crystal & space group & theory & width of hyperbolic range [eV] & mean interband ε2 from 800 to 2500 nm \\
\hline
Fe3Al & I4/mmm & r²SCAN & 0.00 & 20 \\